MgZrP (P4/nmm) | r²SCAN | formation energy from the elements: -0.82 eV atom⁻¹
Ca2Ru7O18 (P-1) | r²SCAN | formation energy from the elements: -1.45 eV atom⁻¹